ZrWSn2Se4S4 (C2/m) / LDA / unit-cell volume (Z = 2): 566.0 Å³
AsGeMo (P3212, #153) / PBEsol / unit-cell volume: 138.2 Å³ / number of atoms in the cell: 9
Li3O6SbZn2 (C2/m, #12) / r²SCAN / unit-cell volume (Z = 2): 230.4 Å³
Al3Mn2Ni (P4/mmm, #123) / HSE06 (remark: doubtful) / unit-cell volume: 85.61 Å³ / number of atoms in the cell: 6
lithium orthothiophosphate (P-43m, #215) / PBEsol / unit-cell volume: 153.8 Å³ / number of atoms in the cell: 8
high-temperature tetragonal niobyl phosphate / r²SCAN / unit-cell volume (14 atoms): 170.0 Å³ / volume per atom: 12.14 Å³
CN3NbZr3 (P4/mmm, #123) / r²SCAN / unit-cell volume: 95.30 Å³ / number of formula units Z: 1
Hf3Se4Te2 (P3m1, #156) / r²SCAN+D3(BJ) / unit-cell volume: 243.3 Å³ / number of formula units Z: 1
S2TeZr3 (R32, #155) / PBE / unit-cell volume (hexagonal axes): 363.1 Å³ / number of atoms in the cell: 18
As3Tc2 (P-1, #2) / HSE06 / unit-cell volume: 320.8 Å³ / number of atoms in the cell: 20 / volume per atom: 16.04 Å³
CdF6NaSr (P312, #149) / r²SCAN / unit-cell volume (9 atoms): 145.1 Å³
GaAl2P3 (I-4m2) / PET-OMAD-S (machine-learned potential) / unit-cell volume (Z = 2): 244.2 Å³
Hf3Nb5Ru4 (I4/mmm, #139) / MACE-MPA-0 (machine-learned potential) / unit-cell volume: 417.4 Å³ / number of formula units Z: 2
ordered TiSi0.5Ge0.5 (Pm, #6) / LDA / unit-cell volume (4 atoms): 58.51 Å³ / volume per atom: 14.63 Å³
LaRu3Sn2 (P6/mmm) / PET-OMat-S (machine-learned potential) / unit-cell volume: 121.9 Å³ / number of atoms in the cell: 6 / volume per atom: 20.32 Å³
Br6CaCl6Cr3CsRb3 (R-3, #148) / r²SCAN+rVV10 / unit-cell volume (hexagonal axes, Z = 3): 1693 Å³
Br6InMnRb2 (Fm-3m, #225) / r²SCAN+U+rVV10 / unit-cell volume (Z = 4): 1312 Å³ / volume per atom: 32.81 Å³
IrRu (Pmma, #51) / r²SCAN / unit-cell volume: 55.37 Å³ / number of formula units Z: 2
C2NbV (P4/mmm, #123) / PBEsol / unit-cell volume: 40.03 Å³ / number of atoms in the cell: 4 / volume per atom: 10.01 Å³
Al2AsP (P-4m2, #115) / rSCAN / unit-cell volume: 86.59 Å³ / number of formula units Z: 1
AlLiO6Sn2 (R3, #146) / PBEsol / unit-cell volume (hexagonal axes): 318.2 Å³ / number of formula units Z: 3 / volume per atom: 10.61 Å³
N2SSc3 (Immm, #71) / PBE / unit-cell volume (12 atoms): 163.1 Å³
Co2Fe2Mn (Fmmm, #69) / MACE-MPA-0 (machine-learned potential) (remark: doubtful: it relaxed to a cell whose proportions differ from the given one's by over 8%) / unit-cell volume: 228.5 Å³ / number of formula units Z: 4
Cl6Rb2Re (Fm-3m, #225) / SCAN / unit-cell volume (Z = 4): 976.5 Å³
PbTe3Zr (R3m, #160) / optB88-vdW / unit-cell volume (hexagonal axes): 517.6 Å³ / number of atoms in the cell: 15
Lu13Ni5 (Immm, #71) / r²SCAN / unit-cell volume: 832.3 Å³ / number of formula units Z: 2
KN2V (Fd-3m, #227) / PBEsol / unit-cell volume: 552.2 Å³ / number of formula units Z: 8
C3GeSi5Sn3 (Cm, #8) / HSE06 / unit-cell volume: 434.4 Å³ / number of atoms in the cell: 24
Fe3Pt4W2 (C2/m, #12) / r²SCAN / unit-cell volume: 256.3 Å³ / number of atoms in the cell: 18 / volume per atom: 14.24 Å³
Cs3Au2I (Cmmm) / r²SCAN+rVV10 / unit-cell volume: 486.1 Å³ / number of formula units Z: 2
Na2Hg2GeSn (P-6m2) / BEEF-vdW / unit-cell volume: 155.7 Å³ / number of atoms in the cell: 6
C2N2Se (Cmce, #64) / r²SCAN+D3(BJ) / unit-cell volume (Z = 8): 817.2 Å³